Calculated properties

## KBiHfS4 in #25
r²SCAN+rVV10 results
unit cell volume: 398.2 Å³
number of atoms in the cell: 14
volume per atom: 28.44 Å³

## Ti2Cd in #139
PET-OMAD-S (machine-learned potential) results
cell volume V (6 atoms): 105.6 Å³
volume per atom: 17.59 Å³